Formula & Symmetry & Method & Result \\
\hline
Fr2SnCl4 & I4/mmm, tetragonal & r2SCAN+rVV10 shifted to the HSE06 gap & static index of refraction (electronic only) 1.96; high-frequency relative permittivity 3.83; real part of the complex refractive index at 589 nm 2.45; Δn (long-wavelength limit) 0.181; birefringence at a wavelength of 589 nm 0.790; direct absorption onset at α = 1 μm⁻¹ 2.03 eV \\
Ca2HfS4 & Pbam, orthorhombic & r2SCAN shifted to the HSE06 gap & static index of refraction (electronic only) 2.40; high-frequency relative permittivity 5.78; real part of the complex refractive index at 589 nm 2.56; Δn (long-wavelength limit) 0.083; birefringence at a wavelength of 589 nm 0.136; direct absorption onset at α = 1 μm⁻¹ 2.80 eV \\
Tl3PbBr5 & P212121, orthorhombic & r2SCAN shifted to the HSE06 gap + spin-orbit coupling & static index of refraction (electronic only) 2.37; high-frequency relative permittivity 5.63; real part of the complex refractive index at 589 nm 2.55; Δn (long-wavelength limit) 0.023; birefringence at a wavelength of 589 nm 0.035; Abbe number 9.4 \\
CeInSn2Br8 & P2/m, monoclinic & r2SCAN+U shifted to the HSE06 gap & static index of refraction (electronic only) 2.03; high-frequency relative permittivity 4.10; real part of the complex refractive index at 589 nm 2.11; Δn (long-wavelength limit) 0.033; birefringence at a wavelength of 589 nm 0.026; direct absorption onset at α = 1 μm⁻¹ 3.77 eV \\
K5CrO4F2 & Amm2, orthorhombic & r2SCAN+U shifted to the HSE06 gap & static index of refraction (electronic only) 1.59; high-frequency relative permittivity 2.52; real part of the complex refractive index at 589 nm 1.61; Δn (long-wavelength limit) 0.011; birefringence at a wavelength of 589 nm 0.017; direct absorption onset at α = 1 μm⁻¹ 3.95 eV \\
CsScP2SeS6 & C2, monoclinic & r2SCAN+rVV10 shifted to the HSE06 gap & static index of refraction (electronic only) 2.22; high-frequency relative permittivity 4.92; real part of the complex refractive index at 589 nm 2.33; Δn (long-wavelength limit) 0.144; birefringence at a wavelength of 589 nm 0.195; Abbe number 14 \\
K3Tl3GeBr8 & R-3m, rhombohedral & r2SCAN+rVV10 shifted to the HSE06 gap & static index of refraction (electronic only) 1.91; high-frequency relative permittivity 3.66; real part of the complex refractive index at 589 nm 1.98; Δn (long-wavelength limit) 0.034; birefringence at a wavelength of 589 nm 0.040; Abbe number 18 \\
Ag2HgGeS4 & Pc, monoclinic & r2SCAN shifted to the HSE06 gap & static index of refraction (electronic only) 2.60; high-frequency relative permittivity 6.75; real part of the complex refractive index at 589 nm 2.84; Δn (long-wavelength limit) 0.053; birefringence at a wavelength of 589 nm 0.119; direct absorption onset at α = 1 μm⁻¹ 1.59 eV \\
Sb2TeI & R-3m & r2SCAN+rVV10 shifted to the HSE06 gap & static index of refraction (electronic only) 4.20; high-frequency relative permittivity 17.6; real part of the complex refractive index at 589 nm 4.31; Δn (long-wavelength limit) 0.270; birefringence at a wavelength of 589 nm 0.510; direct absorption onset at α = 1 μm⁻¹ 0.66 eV \\
K5NaI6 & C2/m, monoclinic & r2SCAN shifted to the HSE06 gap + spin-orbit coupling & static index of refraction (electronic only) 1.74; high-frequency relative permittivity 3.04; real part of the complex refractive index at 589 nm 1.78; Δn (long-wavelength limit) 0.000; birefringence at a wavelength of 589 nm 0.000; Abbe number 26 \\
Cs3LiPa2Se6 & C2/m, monoclinic & r2SCAN+rVV10 shifted to the HSE06 gap & static index of refraction (electronic only) 2.17; high-frequency relative permittivity 4.69; real part of the complex refractive index at 589 nm 2.28; Δn (long-wavelength limit) 0.063; birefringence at a wavelength of 589 nm 0.076; direct absorption onset at α = 1 μm⁻¹ 2.30 eV \\
TlPaOS2 & P4/mmm & r2SCAN shifted to the HSE06 gap & static index of refraction (electronic only) 2.65; high-frequency relative permittivity 7.04; real part of the complex refractive index at 589 nm 3.02; Δn (long-wavelength limit) 0.328; birefringence at a wavelength of 589 nm 0.597; direct absorption onset at α = 1 μm⁻¹ 2.35 eV \\
AgPdPtF6 & P42nm, tetragonal & r2SCAN shifted to the HSE06 gap & static index of refraction (electronic only) 2.73; high-frequency relative permittivity 7.44; Δn (long-wavelength limit) 0.329; birefringence at a wavelength of 589 nm 0.647; direct absorption onset at α = 1 μm⁻¹ 1.26 eV; calculated absorption threshold measured from the band-gap energy 0.01 eV \\
LuYN2 & R-3m, rhombohedral & r2SCAN shifted to the HSE06 gap & static index of refraction (electronic only) 2.94; high-frequency relative permittivity 8.66; real part of the complex refractive index at 589 nm 3.16; Δn (long-wavelength limit) 0.006; birefringence at a wavelength of 589 nm 0.008; direct absorption onset at α = 1 μm⁻¹ 1.57 eV \\
Sc(NO3)3 & P21/c & r2SCAN+rVV10 shifted to the HSE06 gap & static index of refraction (electronic only) 1.77; high-frequency relative permittivity 3.12; real part of the complex refractive index at 589 nm 1.80; Δn (long-wavelength limit) 0.116; birefringence at a wavelength of 589 nm 0.122; Abbe number 33 \\
ZnAl2S4 & I-4 & r2SCAN shifted to the HSE06 gap & static index of refraction (electronic only) 2.19; high-frequency relative permittivity 4.78; real part of the complex refractive index at 589 nm 2.26; Δn (long-wavelength limit) 0.003; birefringence at a wavelength of 589 nm 0.002; Abbe number 24 \\
PbS2O3 & Pbca & r2SCAN shifted to the HSE06 gap + spin-orbit coupling & static index of refraction (electronic only) 2.14; high-frequency relative permittivity 4.60; real part of the complex refractive index at 589 nm 2.22; Δn (long-wavelength limit) 0.099; birefringence at a wavelength of 589 nm 0.115; Abbe number 20 \\
LiUI6 & C2, monoclinic & r2SCAN+rVV10 shifted to the HSE06 gap & static index of refraction (electronic only) 2.32; high-frequency relative permittivity 5.40; real part of the complex refractive index at 589 nm 2.80; Δn (long-wavelength limit) 0.036; birefringence at a wavelength of 589 nm 0.264; direct absorption onset at α = 1 μm⁻¹ 1.80 eV \\
C3H5N7O7 & Pc & r2SCAN+rVV10 shifted to the HSE06 gap & static index of refraction (electronic only) 1.83; high-frequency relative permittivity 3.35; real part of the complex refractive index at 589 nm 1.90; Δn (long-wavelength limit) 0.312; birefringence at a wavelength of 589 nm 0.339; Abbe number 14 \\
BaPtCl6 & R-3m, rhombohedral & r2SCAN+rVV10 shifted to the HSE06 gap & static index of refraction (electronic only) 2.12; high-frequency relative permittivity 4.52; real part of the complex refractive index at 589 nm 2.25; Δn (long-wavelength limit) 0.120; birefringence at a wavelength of 589 nm 0.146; direct absorption onset at α = 1 μm⁻¹ 2.94 eV \\
Rb4HI2Cl & P2/m, monoclinic & r2SCAN+rVV10 shifted to the HSE06 gap & static index of refraction (electronic only) 1.66; high-frequency relative permittivity 2.74; real part of the complex refractive index at 589 nm 1.69; Δn (long-wavelength limit) 0.013; birefringence at a wavelength of 589 nm 0.015; Abbe number 27 \\
Lu(NO3)(OH)2 & P21, monoclinic & r2SCAN+rVV10 shifted to the HSE06 gap & static index of refraction (electronic only) 1.77; high-frequency relative permittivity 3.12; real part of the complex refractive index at 589 nm 1.79; Δn (long-wavelength limit) 0.152; birefringence at a wavelength of 589 nm 0.162; Abbe number 48 \\
Y5CuW8O32 & C2, monoclinic & r2SCAN shifted to the HSE06 gap & static index of refraction (electronic only) 2.20; high-frequency relative permittivity 4.82; real part of the complex refractive index at 589 nm 2.32; Δn (long-wavelength limit) 0.097; birefringence at a wavelength of 589 nm 0.136; direct absorption onset at α = 1 μm⁻¹ 2.31 eV \\
NaMnZr2F11 & C2/m, monoclinic & r2SCAN+U shifted to the HSE06 gap & static index of refraction (electronic only) 1.48; high-frequency relative permittivity 2.18; real part of the complex refractive index at 589 nm 1.49; Δn (long-wavelength limit) 0.029; birefringence at a wavelength of 589 nm 0.031; Abbe number 69 \\